Simulation summary

Crystal; Space group; System; Functional; Remark; Formation energy [eV/atom]
Lu3AlO6; R-3; -; HSE06; -; -3.5
KIrS2; P-3m1; -; TM; -; -0.8
Lu5Si3B; P6_3/mcm; -; r2SCAN; -; -0.6
TaMoGe2Si2; Amm2; -; r2SCAN; -; -0.2
ZrTaCN; R3m; -; r2SCAN; -; -1.2
Sc2CoGa; Fm-3m; treated as non-magnetic; r2SCAN; -; -0.4
KNiPuBr6; P-31c; -; r²SCAN+U; -; -1.5
Ca2AlNbO6; C2/m; -; PBEsol; -; -3.1
HfSnGe2O8; Cmmm; -; PBEsol; -; -2.1
Ta6NbW2; C2/m; -; r2SCAN; -; 0.0
LaNiRuSi2; I-4m2; -; r2SCAN; -; -0.8
Ca2NiO3Br; P4/nmm; -; LDA; doubtful: it includes the strain energy of another functional's geometry; -2.3
CuPdAs; P4/nmm; -; r²SCAN+SOC; -; -0.1
CsAgThSe3; Cmcm; -; r²SCAN+rVV10; -; -1.5
Mg3(BO3)2; Pnnm; -; PBE+D3; -; -2.7
Ca2LaPt2; P2_1/m; -; r2SCAN; -; -1.0
Hf12O23; C2; -; r2SCAN; -; -3.7
Ti2Se3Te; P-6m2; -; r²SCAN+D3(BJ); -; -1.0
Tl2InAt3; Immm; -; r²SCAN+rVV10; -; -0.5
Mg3RhIn4; I4/mmm; -; r2SCAN; -; -0.2
AgIn3P2Se2; P-4m2; -; r2SCAN; -; -0.4
NbZn3Ga3; R-3m; -; r2SCAN; -; -0.2
Sr5Bi2O2; P4/mmm; -; r2SCAN; -; -1.9
Ag13Ga5; Pm; -; r2SCAN; -; 0.0